Calculated properties

When Ca₂Ni₃B₆ [Cmmm] is calculated with r2SCAN, the 44 component of the elastic stiffness tensor in Voigt notation is 123 GPa, the 55 component of the elastic stiffness tensor in Voigt notation is 154 GPa and the 66 component of the elastic stiffness tensor in Voigt notation is 130 GPa.
We ran r2SCAN on Ag₂In₄Ga [C2/m] and found that its 11 component of the elastic stiffness tensor in Voigt notation is 77.3 GPa, its 12 component of the elastic stiffness tensor in Voigt notation is 41.6 GPa, its 13 component of the elastic stiffness tensor in Voigt notation is 46.4 GPa, its 22 component of the elastic stiffness tensor in Voigt notation is 71.9 GPa, its 23 component of the elastic stiffness tensor in Voigt notation is 42.6 GPa and its 33 component of the elastic stiffness tensor in Voigt notation is 92.6 GPa.